Calculated properties

| Formula | Space group | Method | Result |
|---|---|---|---|
| CsLaPdO3 | C2/m | r2SCAN | unit-cell volume 432.7 Å³; number of atoms in the cell 24 |
| hexagonal ZrCoAs | P63mc | r2SCAN | unit-cell volume 93.30 Å³; number of atoms in the cell 6 |
| Sn4C3Ge | R3m | rev-vdW-DF2 | unit-cell volume (hexagonal axes) 456.2 Å³; number of formula units Z 3 |
| orthorhombic TiHf2VO8 | Pmmm | LDA | unit-cell volume 131.4 Å³; number of atoms in the cell 12 |
| orthorhombic Ba4Ag3Mn2O4S4 | Ibam | r2SCAN | unit-cell volume 1316 Å³; number of formula units Z 4 |
| Li9CuIn4F24 | R-3 | HSE06+D3 | unit-cell volume (hexagonal axes, 114 atoms) 1277 Å³ |
| tetragonal BaLaOs2N4 | P4/mmm | PBEsol | unit-cell volume 119.4 Å³; number of atoms in the cell 8 |
| Na3InSb2 | P21/c | r²SCAN+rVV10 | unit-cell volume (Z = 8) 1347 Å³ |